Simulation summary

Crystal; Space group; Method; Result
KRhF6; R-3, no. 148; SevenNet-0 (machine-learned potential); "conventional cell volume (hexagonal axes) 376.0 Å³; number of atoms in the cell 24"
Pd2CuSn4; R-3m, no. 166; HSE06; "unit cell volume (hexagonal axes) 436.6 Å³; number of atoms in the cell 21; volume per atom 20.79 Å³"
Li8PoTe3; Pm-3m; PBEsol; "unit-cell volume 273.8 Å³; number of formula units Z 1; volume per atom 22.81 Å³"
TaNi4P2; P4_2/mnm, no. 136; PBEsol; "unit cell volume 159.8 Å³; number of formula units Z 2"
Sn4HgPbS2Te4; Cm, no. 8; r2SCAN; "unit cell volume (Z = 2) 757.3 Å³; volume per atom 31.55 Å³"
InAg2SnBi; C2/m; r2SCAN; cell volume (20 atoms) 506.6 Å³
Sc2AsPS8; P1; MACE-MPA-0+D3(BJ) (machine-learned potential); "cell volume (12 atoms) 257.1 Å³; volume per atom 21.42 Å³"
H2PbCo2As2O10; C2/m, no. 12; LDA; "conventional cell volume (Z = 2) 352.3 Å³; volume per atom 10.36 Å³"
Sr2MnReO6; Fm-3m, no. 225; CHGNet 0.3.0 (machine-learned potential); "unit-cell volume 534.3 Å³; number of formula units Z 4"
Hf2Ni7; C2/m, no. 12; r2SCAN; conventional cell volume (Z = 2) 223.7 Å³
KTlS; P2_1/m, no. 11; r2SCAN+rVV10; "conventional cell volume 184.0 Å³; number of formula units Z 2"
Na4Mg2Sn6B9N9Se16; P-6m2, no. 187; r2SCAN+rVV10; unit cell volume (46 atoms) 906.7 Å³
BaSnO3; R-3m; PBEsol; "unit cell volume (hexagonal axes) 686.2 Å³; number of formula units Z 9; volume per atom 15.25 Å³"
caesium hexafluoromanganate(IV); P-3m1, no. 164; mBEEF; "volume of the unit cell 169.3 Å³; number of formula units Z 1; volume per atom 18.81 Å³"
RbNa2NiO3; Pmmn, no. 59; PBE+U; "cell volume 239.8 Å³; number of atoms in the cell 14; volume per atom 17.13 Å³"
vanadium disilicide; Fm-3m, no. 225; PBEsol; "unit-cell volume 182.3 Å³; number of formula units Z 4"
KAsO3; Fd-3m; PBE; "unit cell volume (80 atoms) 1025 Å³; volume per atom 12.81 Å³"
In3B5N8; P3m1; PBE+D3(BJ); "unit cell volume 181.9 Å³; number of atoms in the cell 16; volume per atom 11.37 Å³"
dolomite-type BaSn(BO3)2; -; r2SCAN; "volume of the conventional unit cell (hexagonal axes) 387.6 Å³; number of formula units Z 3"
pyrite-type HInO2; -; PBEsol; "volume of the unit cell 151.0 Å³; number of formula units Z 4"
InAlPAs; R3m, no. 160; PBEsol; "volume of the conventional unit cell (hexagonal axes) 288.5 Å³; number of formula units Z 3; volume per atom 24.05 Å³"
K3Nd3P4S16; C2/c, no. 15; r2SCAN+rVV10; cell volume (104 atoms) 2762 Å³
Ga2NAs; P3m1, no. 156; PET-OMat-S+D3(BJ) (machine-learned potential); cell volume (8 atoms) 134.2 Å³
Ca2AgAuAs2; P-6m2; PBEsol; "unit cell volume (Z = 1) 130.5 Å³; volume per atom 21.76 Å³"
MgZn5S6; P3m1, no. 156; PBEsol; "unit cell volume 236.9 Å³; number of atoms in the cell 12; volume per atom 19.74 Å³"
Zr3Te2S; R32, no. 155; r2SCAN; conventional cell volume (hexagonal axes, 18 atoms) 400.3 Å³
Ta3Ni; P4/mmm, no. 123; LDA; "cell volume (Z = 1) 62.19 Å³; volume per atom 15.55 Å³"
Lu3Fe2Co6Ni; R-3m, no. 166; PET-OMat-S (machine-learned potential); "volume of the unit cell (hexagonal axes) 506.5 Å³; number of atoms in the cell 36"
YSbSe3; Pnma, no. 62; r2SCAN; "conventional cell volume (20 atoms) 535.4 Å³; volume per atom 26.77 Å³"
B2 YZn; -; rev-vdW-DF2; volume of the unit cell (Z = 1) 45.12 Å³
Hf2AlBi3; P-4m2; r2SCAN; "conventional cell volume 144.8 Å³; number of atoms in the cell 6"
zinc-blende Si0.5Ge0.5; F-43m, no. 216; PET-OMAD-S (machine-learned potential); cell volume V (8 atoms) 169.6 Å³